Calculated properties

Formula	Space group	Case	Functional	Remark	Result
TlScP2S7	C2	-	r2SCAN+rVV10	-	average QTAIM atomic volume of Tl 32.7 Å3; average QTAIM atomic volume of Sc 10.2 Å3; average QTAIM atomic volume of P 10.0 Å3; average QTAIM atomic volume of S 28.7 Å3
Sc₆SbSe₄	No. 63	-	r²SCAN	-	E above hull 43 meV atom⁻¹; cohesive energy E_c 4.88 eV per atom; density ρ 4.99 g/cm3; formation energy per atom including spin-orbit coupling -1.535 eV per atom
Ga0.867P0.133N	P63mc	random alloy	r²SCAN	The cell didn't keep the structure that is given, since its atoms moved up to 1.1 Å from their sites, so its values are those of a distorted form	⟨Ga–N⟩ bond length 1.98 angstrom; ⟨P–N⟩ bond length 1.94 angstrom
Pd(111) on Bi2O3(010) (bismite structure)	-	-	r2SCAN+rVV10	this method failed a lab check: a work of adhesion's change between two substrates	W_sep 1.03 J m⁻²; W_ad (capped at 2γ_metal) 1.03 J m⁻²; contact angle 117 °
ordered Hg₀.₇₅Cd₀.₂₅Te	No. 215	start: HSE06	GW (G₀W₀@HSE06)	-	calculated band gap 0.43 eV
La7Ni3	P63mc	-	GGA-PBEsol	-	shear modulus μ 12 GPa; Young's modulus 33 GPa
Nb6PdGa	Pm-3	-	r²SCAN	-	d ln μ/d ln V of the magnetic moment μ 0.96; incompressibility K 183 GPa
tungsten diselenide	No. 186	-	r2SCAN shifted to the HSE06 gap with spin–orbit coupling	-	calculated absorption threshold measured from the band-gap energy 0.22 eV; photon energy at which the direct absorption coefficient reaches 10 μm⁻¹ 2.22 eV; direct-transition absorption coefficient α(589 nm) 6.8 per μm; theoretical maximum power conversion efficiency of a 0.5 μm thick solar cell from direct absorption 24.2 %
Li₄Sr₃SnPbN₆	No. 8	-	r²SCAN	-	conduction-band effective mass 0.26 mₑ
ZrH₂(101)/Si₃Ge(110) [diamond structure (100)], fit 4	-	-	r2SCAN+rVV10	-	closest atomic contact across the interface 2.35 angstrom
C12H17Cl2N2O3Re	P1	-	r2SCAN+rVV10 shifted to the HSE06 gap	-	calculated absorption threshold measured from the band-gap energy 0.06 eV; photon energy at which the direct absorption coefficient reaches 10 μm⁻¹ 5.12 eV; direct-transition absorption coefficient α(589 nm) 0.00 per μm; theoretical maximum power conversion efficiency of a 0.5 μm thick solar cell from direct absorption 3.6 %
amorphous Al₂₅Hf₁₂.₅O₆₂.₅	-	La atom occupying a Hf site (La_Hf)	HSE	this method missed its lab check; a learned potential made the glass	σ of the vertical level E − E_V over sites, q = 0 → -1 0.10 eV
MgZrRhIn	F-43m	-	PET-OMat-S (machine-learned potential)	-	minimum optical phonon frequency ω_min at the Γ point (imaginary modes negative) 71.31 cm⁻¹
Zn3CoTaN4	P-1	-	r²SCAN	-	density ρ 7.55 g/cm3; energy above the lowest-energy combination of other phases 210 meV atom⁻¹; cohesive energy E_c 4.29 eV per atom
C₂₈H₂₈N₄O₂S₂	No. 2	-	r2SCAN+rVV10	-	elastic constant C24 -3.0 GPa; elastic constant C25 1.0 GPa; elastic constant C26 -4.3 GPa; elastic constant C34 -5.7 GPa; elastic constant C35 1.2 GPa; elastic constant C36 -2.4 GPa
TlSn₂VBr₈	No. 2	-	r2SCAN+U+rVV10	-	size of the spin moment per vanadium atom with spin-orbit interaction included 1.85 μ_B; net spin magnetisation including spin-orbit coupling 2.00 μB per formula unit
Sr3YFe2O9	P-3m1	-	r2SCAN+U	-	ratio of absorption cross-section to particle volume for a small sphere suspended in water at wavelengths of 400 to 700 nm 12 μm²/μm³; ratio of absorption cross-section to particle volume for a small sphere suspended in water at wavelengths of 700 to 1350 nm 13 μm²/μm³
CuZnW₂O₈	No. 1	-	r2SCAN shifted to the HSE06 gap	-	refractive index in the long-wavelength limit 2.17; clamped-ion dielectric permittivity ε(∞) 4.70; n at 589 nm 2.22; long-wavelength refractive-index anisotropy 0.179; optical anisotropy Δn (589 nm) 0.201; Abbe number (ν_d) 28
CaMg₇Cu₅	No. 44	-	r²SCAN	-	calculated band gap 0.00 eV
Ba₂OSe	No. 62	-	r2SCAN+rVV10	-	average on-site harmonic force constant for barium 88 N/m; average on-site harmonic force constant for oxygen 72 N/m; average on-site harmonic force constant for selenium 66 N/m
K₂MoI₄O₁₄	No. 15	-	r²SCAN	-	E above hull 0.0 meV atom⁻¹; cohesive energy E_c 3.46 eV per atom; density ρ 4.40 g/cm3; formation energy per atom including spin-orbit coupling -0.963 eV per atom
Pd₂InSi	No. 14	-	r²SCAN	-	unscreened plasma frequency 3.79 eV; √⟨v_F²⟩ 6.34 ×10⁵ m/s; resistivity–mean free path product (ρλ) 22.8 ×10⁻¹⁶ Ω m²; plasma frequency along the direction where it is lowest 3.24 eV; maximum plasma frequency 4.41 eV; ρ × λ (best axis) 17.6 ×10⁻¹⁶ Ω m²
NaMo3Se3	P63/m	(10-10) surface, ending in Se over Na	r²SCAN	-	outward relaxation of surface Se atoms relative to the slab center -0.01 angstrom
Pt₁₅Zn₄Sn	No. 123	-	r²SCAN	-	unscreened plasma frequency 4.18 eV; √⟨v_F²⟩ 3.58 ×10⁵ m/s; resistivity–mean free path product (ρλ) 11.3 ×10⁻¹⁶ Ω m²; plasma frequency along the direction where it is lowest 2.84 eV; maximum plasma frequency 4.71 eV; ρ × λ (best axis) 9.02 ×10⁻¹⁶ Ω m²
K₂CaCl₄	No. 55	-	r2SCAN+rVV10	-	calculated band gap 5.75 eV
orthorhombic CsFeO₂	-	-	r2SCAN+U	-	cell volume per atom 18.5 Å³/atom
BaNi₂F₆	No. 162	-	r2SCAN+U	-	cell volume per atom 15.2 Å³/atom
CoSi on a Si(001) substrate, with interfacial B	-	-	r2SCAN with HSE06 band edges	this method failed its lab check	n-type Schottky barrier 0.88 eV; p-type Schottky barrier 0.24 eV
Au2SnSb	R-3m	+1.5% biaxial strain in the (11-20) plane	r²SCAN	-	minimum optical phonon frequency ω_min at the Γ point (imaginary modes negative) 69.49 cm⁻¹
CsLaCdPo₃	No. 63	-	r2SCAN+rVV10	-	average Cs Bader charge 0.76 e; average La Bader charge 1.68 e; average Cd Bader charge 0.36 e; average Po Bader charge -0.94 e
barium zinc niobate	No. 164	vacant Nb site (Va_Nb)	DD-RSH-CAM	-	(0/-1) level relative to the valence band maximum 2.58 eV; (0/-1) level's depth below the conduction band minimum 2.79 eV; (-1/-5) level relative to the valence band maximum 3.04 eV; (-1/-5) level's depth below the conduction band minimum 2.32 eV
Bi₂NiPtO₆	No. 146	-	r2SCAN+U and HSE06	-	peak electromechanical coupling k² of the shear thickness mode 9.9 %; thin-film piezo coefficient e31f (max.) 2.00 C m⁻²; maximum energy harvesting figure of merit 10.9 GPa